DFT results

1. α-gadolinium pyrosilicate, Cu interstitial: DFT (r2SCAN) change in cell volume induced by one extra copper atom 16.4 Å³, ΔM_tot of the cell on adding one Cu atom 0.04 Bohr magnetons